Simulation summary

formula, symmetry, method, remark, result
monoclinic Cu2VTe3S, "Cm, monoclinic", r²SCAN+D3(BJ), -, cell volume V (Z = 2) 357.1 Å³; volume per atom 25.51 Å³
tetragonal Cd2ZnSi2O7, "P-42_1m, tetragonal", r2SCAN, -, unit-cell volume (24 atoms) 296.9 Å³; volume per atom 12.37 Å³
triclinic Na3Nb4O12, "P1, triclinic", r2SCAN, -, unit-cell volume (Z = 1) 239.8 Å³
ZrNbSi2, Pmmm, PBE, -, unit cell volume (Z = 1) 68.03 Å³; volume per atom 17.01 Å³
trigonal TiSSe, "P3m1, trigonal", vdW-DF2, -, unit cell volume 69.98 Å³; number of formula units Z 1; volume per atom 23.33 Å³
BaS2, C2/c, HSEsol, -, unit cell volume (12 atoms) 342.5 Å³
monoclinic Rb2Cu2HfTe4, "C2/m, monoclinic", r2SCAN, -, cell volume (18 atoms) 537.4 Å³
hexagonal La3CuGeSe7, "P6_3, hexagonal", BEEF-vdW, -, conventional cell volume 639.1 Å³; number of formula units Z 2
triclinic KScHBP2O9, "P-1, triclinic", r2SCAN, -, conventional cell volume (30 atoms) 359.7 Å³
hexagonal CsLi3Pt6, "P-62m, hexagonal", r2SCAN, -, unit-cell volume (10 atoms) 196.4 Å³
rhombohedral potassium hexachlorocadmate, "R-3c, rhombohedral", r²SCAN+rVV10, -, unit cell volume (hexagonal axes) 1837 Å³; number of atoms in the cell 66
monoclinic LiSbSe2, "P2_1/m, monoclinic", PBE, -, unit-cell volume (8 atoms) 198.2 Å³
rhombohedral RhCo, "R-3m, rhombohedral", PET-OMat-S (machine-learned potential), not the ground state, "volume of the unit cell (hexagonal axes, Z = 3) 76.38 Å³"
triclinic AgBiS, "P1, triclinic", PBEsol, -, volume of the unit cell 149.5 Å³; number of formula units Z 2; volume per atom 24.92 Å³
cubic UV2Al20, "Fd-3m, cubic", r2SCAN, -, unit cell volume 2968 Å³; number of formula units Z 8; volume per atom 16.13 Å³
Fe5Ni2, C2/m, EAM (force field), -, unit-cell volume (14 atoms) 160.8 Å³